DFT results

MnFe2Al3 (Pmmm) by DFT-r2SCAN → G 73 GPa
Ba2SrAg3Bi4 (P-4m2) by r2SCAN+rVV10 → perceptual lightness L* 71, a* 0.00, CIELAB b* (+ yellow, − blue) -3, colour coordinate C* (CIELAB) 3